* tetragonal CuSnO2 [I4mm]: PBE+D3(BJ) (remark: doubtful) total magnetic moment 0.22 μB/formula unit
* rhombohedral CoNi2Cu [R3m]: PBEsol total magnetic moment 2.62 μB/formula unit
* monoclinic Ba3Er2O6 [C2/m]: HSE06 (remark: 4f moments left out) total magnetic moment 0.00 μB/formula unit
* cubic Co7Ni [Fm-3m]: r2SCAN total magnetic moment 13.73 μB/formula unit
* orthorhombic BaMg2Ag [Cmcm]: PBE total magnetic moment 0.00 μB/formula unit
* monoclinic Ti9O2N8 [C2/m]: r2SCAN total magnetic moment 0.00 μB/formula unit
* rhombohedral Mg2SeS [R-3m]: r²SCAN+rVV10 total magnetic moment 0.00 μB/formula unit
* cubic Y(BF4)3 [Fm-3c]: r2SCAN total magnetic moment 0.00 μB/formula unit
* orthorhombic BCN [Imm2]: r²SCAN+rVV10 total magnetic moment 0.00 μB/formula unit
* trigonal TaVC [P3m1]: r²SCAN+rVV10 total magnetic moment 0.00 μB/formula unit
* tetragonal MnPdGa2 [P4/mmm]: r2SCAN (remark: other calculations of this phase find no net moment) total magnetic moment 2.78 μB/formula unit
* Bi2FeAlO6 [Pmm2]: r²SCAN+rVV10 (remark: not the ground state) total magnetic moment 5.0 μB/formula unit
* Tb3AlC [Pm-3m]: r2SCAN (remark: 4f moments left out) total magnetic moment 0.00 μB/formula unit
* orthorhombic Ti4C [Cmmm]: r2SCAN (remark: the magnetic order is undecided) total magnetic moment 0.94 μB/formula unit
* monoclinic ReOF4 [C2/c]: rVV10 (remark: other calculations of this phase find no net moment) total magnetic moment 1.00 μB/formula unit
* orthorhombic K2PtPb [Cmcm]: PBE total magnetic moment 0.00 μB/formula unit
* orthorhombic CoAsP2 [Imm2]: r²SCAN+rVV10 total magnetic moment 0.00 μB/formula unit
* tetragonal Pd4Zn3Al [I4/mmm]: r2SCAN total magnetic moment 0.00 μB/formula unit
* orthorhombic Sc7Pt2Se2 [Imm2]: r2SCAN total magnetic moment 0.69 μB/formula unit
* orthorhombic Fe7AuB7 [Cmcm]: r2SCAN (remark: the magnetic order is undecided) total magnetic moment 13.60 μB/formula unit
* tetragonal NdInO [P4/nmm]: r2SCAN (remark: another spin order may be lower) total magnetic moment 3.35 μB/formula unit
* OsO2 [P42/mnm]: BEEF-vdW total magnetic moment 0.00 μB/formula unit
* rhombohedral BaSiN2 [R3]: r2SCAN total magnetic moment 0.00 μB/formula unit
* BePtS2 [P42/mmc]: PBEsol total magnetic moment 0.00 μB/formula unit